First-principles data

At the DFT (r2SCAN) level, TaNb4Zn (space group P4/mmm) shows an absolute value of the nuclear quadrupole coupling constant of zinc of 3.44 MHz and a highest Zn NQR frequency of 1.03 MHz. At the DFT (r2SCAN) level, Ca2Au3P (space group Pmm2) shows an absorption cross section per particle volume (C_abs/V) for a small sphere immersed in water, 400 to 700 nm of 17 μm²/μm³ and an absorption cross section per particle volume (C_abs/V) for a small sphere immersed in water, 700 to 1350 nm of 12 μm²/μm³. At the r2SCAN+rVV10 with HSE06 band edges level, W(110) on ThO2(111) (fluorite structure) shows an n-type SBH of 2.00 eV. According to r2SCAN with HSE06 band edges, a native vanadium interstitial in Zn2VN3 (space group Cmc21) (remark: further charges may be stable) has a transition level (4+/3+) above E_v of 0.68 eV, a transition level (4+/3+) below E_c of 1.67 eV, a triple donor level (3+/2+) above E_v of 1.32 eV, a triple donor level (3+/2+) below E_c of 1.02 eV, a double donor level (2+/+) above E_v of 1.78 eV and a double donor level (2+/+) below E_c of 0.56 eV. At the PET-OMat-S (machine-learned potential) level, BaAg2Si2 (space group I4/mmm) (under biaxial strain of +2% in the (110) plane, other dimensions fixed) shows a wavenumber of the lowest-lying optical phonon at the Brillouin zone centre (negative if imaginary) of 62.41 cm^-1. According to DFT (r2SCAN), MgSc5S6 (space group C2/m) has an EFG tensor eigenvalue V_zz for Mg of -0.18 ×10²¹ V/m², a η_Q(Mg) of 0.11, an absolute value of the nuclear quadrupole coupling constant of magnesium of 0.854 MHz and a highest Mg NQR frequency of 0.256 MHz. According to hybrid DFT (HSE06), Cd2CoO4 (space group Fddd) has a calculated bandgap energy of 2.5 eV. According to r2SCAN+rVV10, vacancy-ordered double perovskite Rb2PdI6 has an ε′(633 nm) of -0.66 and an imaginary permittivity ε″ at 633 nm of 2.9. According to r2SCAN+rVV10, AlB2-type YSi2 (11-20) deposited on Bi2O2S (021) (remark: this method failed a lab check: work of separation) has an ideal work of separation of 0.925 J/m2. According to r2SCAN+rVV10, CsGd2Ag3Te5 (space group Cmcm) has a phonon cutoff frequency of 154 cm^-1, a ⟨ω_ph⟩ of 89 cm^-1, a Debye temperature from the mean phonon frequency of 171 K, a widest gap in the phonon density of states of 0 cm^-1, a phonon zero-point energy E_ZP of 16.6 meV atom⁻¹ and a c_v at 298 K of 0.191 J/g·K. At the r2SCAN+rVV10 level, HfN (100) deposited on W5Si3 (100) shows an ideal work of separation of 2.14 J/m2, a closest atomic contact across the interface of 2.23 Å and a contact potential difference V_CPD of -2.22 eV. At the r2SCAN+rVV10 level, BiSb3Se6 (space group P21/m) (at a temperature of 300 K) shows a κ_L of 0.58 W/mK, an isotopically pure κ_ph of 0.58 W/mK, a phonon thermal conductivity κ_ph in grains of size 100 nm of 0.54 W/mK, a phononic thermal diffusivity of 0.41 mm²/s, a constant-volume volumetric heat capacity ρc_v of 1.42 MJ/(m³ K) and a heat-capacity-weighted anharmonic phonon linewidth as a percentage of frequency of 6.7. According to DFT (r2SCAN), BaIrZn2 (space group Cmcm) (remark: metallic, and in good metals electrons carry most of the heat) has a K/G of 2.66, a longitudinal sound velocity of 3.13 km s⁻¹, a transverse acoustic velocity of 1.57 km s⁻¹, a mean sound speed of 1.76 km s⁻¹, a Debye temp. of 184 K and a glass limit of κ_lat of 0.43 W/mK. According to r2SCAN+rVV10 shifted to the HSE06 gap, Na3LaS3 (space group R-3) has a n_o(589 nm) of 2.13 and a refractive index n_c at 589 nm of 2.10. According to r2SCAN + spin-orbit coupling, BaSrB2O5 (space group P21/c) has a spin-splitting energy ΔE (VB) of 0.00 meV, a valence-band spin-splitting coefficient α of 0.00 eV Å, an energy separation of the spin-split conduction bands of 0.00 meV and a conduction-band spin-splitting coefficient α of 0.00 eV Å. According to r2SCAN+rVV10, InSb2S4Cl (space group C2/m) (at a temperature of 300 K) has a median speed of heat-carrying phonons along the lowest-κ direction of 1.4 km s⁻¹ and a median phonon scattering time for heat-carrying modes in the direction of poorest heat conduction of 18 ps.